formula, symmetry, theory, result
Ni2In, Cmcm, PET-OMat-S (machine-learned potential), conventional cell volume (12 atoms) 166.8 Å³
Ruddlesden–Popper Sr3Ti2O7, I4/mmm, r2SCANh, unit cell volume (24 atoms) 307.4 Å³; volume per atom 12.81 Å³